Simulation summary

Calculations on V_O in rhombohedral FOY (in the growth environment that most promotes this defect) with r2SCAN with HSE06 band edges (remark: further charges may be stable) yield a formation energy with Fermi level in mid gap of -1.83 eV.
Calculations on AgPrSb2 (P4/nmm) with r2SCAN+rVV10 yield a volume of 25.7 Å³/atom.
With r2SCAN+rVV10, we obtain for amorphous (Si0.81Zr0.19)O2 (remark: a learned potential made the glass; this method failed its lab check; its conductivities tend to be low) a Allen-Feldman thermal conductivity at 300 K of 0.802 W/(m K) and a thermal diffusivity at 300 K of 0.454 mm²/s.
With GGA-PBEsol, we obtain for ordered PbSe0.75S1.25 (Cm) a density of states within about 0.4 eV of the Fermi level of 0.451 states/eV per atom, a highest zone-centre vibration of the computed cell of 250.9 cm⁻¹ and an energy of mixing from PbS2 and PbSe2 in the Fd-3m structure of 2.127 meV/atom.
With r2SCAN meta-GGA, we obtain for GeLa2Ni4Sn3 (P-4m2) a states at the Fermi level of 0.65 per eV per atom.
With r2SCAN meta-GGA, we obtain for C3Mo2Sc2 (C2/m) a reflectance (450 nm) of 46 %, a reflectance (550 nm) of 49 %, a reflectance (633 nm) of 48 % and a reflectance (650 nm) of 47 %.
Calculations on a (100)-oriented AgBa8Bi5 surface (I-4) (terminated by half a layer of AgBi over 2 Ba) with r2SCAN+rVV10 yield a filled surface states above valence top of 0.58 eV and a tensile surface stress averaged over directions of 0.3 N/m.
Calculations on Cl8K2NpSr (P2/m) with r2SCAN+rVV10 yield an energy above hull of 64 meV/atom, a cohesive energy of 4.00 eV/atom, a density of 3.37 g/cm³ and a formation energy with spin-orbit coupling of -2.394 eV/atom.